| formula | space group | case | method | remark | result |
|---|---|---|---|---|---|
| rhombohedral Tl6TeO6 | R-3 | - | r²SCAN shifted to the HSE06 gap | - | calculated onset above band gap 0.14 eV; onset of direct absorption at 10 per μm 2.97 eV; direct absorption at 589 nm 0.00 per μm; efficiency of an ideal solar cell 0.5 μm thick by direct absorption 9.3 % |
| tetragonal Mn2NiGaN | P4/mmm | - | r2SCAN | - | net magnetic moment 0.0 μB/atom |
| tetragonal Ti2PtZn | I4/mmm | - | r2SCAN | - | reflectance (450 nm) 49 %; reflectance (550 nm) 47 %; reflectance (633 nm) 55 %; reflectance (650 nm) 56 % |
| triclinic C27H41NO8S | P1 | - | r²SCAN+rVV10 | - | energy above hull 164 meV/atom; cohesive energy 4.57 eV/atom; density 1.34 g/cm³ |
| hexagonal SrAgAs | P63/mmc | - | HSE06 with spin–orbit coupling | - | undoped Seebeck coefficient (a, 300 K) -267 μV/K; undoped Seebeck coefficient (a, 600 K) -157 μV/K; undoped Seebeck coefficient (a, 900 K) -85 μV/K; undoped Seebeck coefficient (c, 300 K) -365 μV/K; undoped Seebeck coefficient (c, 600 K) -186 μV/K; undoped Seebeck coefficient (c, 900 K) -117 μV/K |
| monoclinic V2O3(SeO4)2 | C2/c | vanadium self-interstitial | r²SCAN with HSE06 band edges | - | zero phonon line (hole capture at charge +2) 2.08 eV; relaxation energy (hole capture at charge +2) 1.43 eV; mean phonon energy (hole capture at charge +2) 49 meV |
| monoclinic Ni2Bi | P21/c | - | the learned potential PET-OMATPES, at its own relaxed structure and not DFT's | - | volume in a learned potential, at its own relaxed structure 18.63 Å³ per atom; formation energy in a learned potential, at its own relaxed structures 0.034 eV per atom; energy above rivals in a learned potential, at its own relaxed structures 34 meV per atom |
| monoclinic TlNpBr5 | C2/c | - | r²SCAN+rVV10 | - | hole mass (along a) 2.1 m_e; hole mass (normal to the ab plane) 3.4 m_e; hole mass (along b) 3.7 m_e |
| WRh2Pt | Ama2 | - | r2SCAN | - | interband ε2 (0.5 eV) 87; interband ε2 (0.75 eV) 49; interband ε2 (1 eV) 44; interband ε2 (1.25 eV) 36; interband ε2 (1.5 eV) 41; interband ε2 (2 eV) 42 |
| tetragonal Co4Al3Ge | P4/mmm | - | r2SCAN | - | volume 11 Å³/atom |
| NiAs-type TiSe | - | neutral selenium vacancy defect, under selenium-rich conditions | r2SCAN | Another defect let the crystal relax to a form that is 12 meV per atom lower, so the crystal is unstable at 0 K, and these numbers are for the undistorted form | unrelaxed formation energy 4.51 eV; change of net moment 0.3 μB |
| tetragonal ordered Ga0.75Al0.25Sb | I-42m | - | r2SCAN | - | calculated least direct gap 0.74 eV |
| tetragonal La2Au3GaAl4 | P-4m2 | - | r2SCAN | - | states at Fermi level with spin-orbit coupling 0.38 per eV per atom |
| Au(100) [Fm-3m]/SrZn2P2(0001) [P-3m1] interface | - | - | r²SCAN+rVV10 | this method failed a lab check: work of separation | work of separation 1.50 J/m² |
| tetragonal Y4Hf3 | I4/mmm | - | optB88-vdW | - | density of states within about 0.2 eV of the Fermi level 1.553 states/eV per atom |
| tetragonal In4GeBi2Te | I-42m | - | r2SCAN | - | formation energy -0.2 eV/atom |
| (010) orthorhombic Zr3TaN2 surface | Cmcm | 11.0 Å slab | r2SCAN | - | density of states within about 0.2 eV of the Fermi level 0.650 states/eV per atom |
| rhombohedral RbSr2O6I | R-3 | - | PBEsol+D3(BJ) | doubtful: it includes the strain energy of another functional's geometry | formation energy -2.0 eV/atom |
| monoclinic Rb2TlAs | P21/m | - | r²SCAN+rVV10 | - | elastic constant (C11) 27.6 GPa; elastic constant (C12) 8.5 GPa; elastic constant (C13) 10.6 GPa; elastic constant (C22) 39.5 GPa; elastic constant (C23) 11.9 GPa; elastic constant (C33) 23.0 GPa |
| K2VAs2 | Ibam | at 600 K | r²SCAN+rVV10 | - | lattice thermal conductivity (a) 0.62 W/(m K); lattice thermal conductivity (b) 0.53 W/(m K); lattice thermal conductivity (c) 2.1 W/(m K) |
| cubic ordered Mg3As1.5P0.5 | Ia-3 | - | HSE06 | - | calculated band gap 2.0 eV |
| orthorhombic Ba4InO | Cmcm | - | r²SCAN+rVV10 | - | calculated band gap 0.0 eV |
| 4H-SiC | P63mc | interstitial H next to interstitial O | HSE06 | - | metastable transition level above valence band (0/-1) 1.60 eV; metastable transition level below conduction band (0/-1) 1.54 eV |
| monoclinic TiVO4 | P21/c | - | r²SCAN+U | - | elastic constant (C11) 390 GPa; elastic constant (C12) 205 GPa; elastic constant (C13) 155 GPa; elastic constant (C22) 328 GPa; elastic constant (C23) 193 GPa; elastic constant (C33) 435 GPa |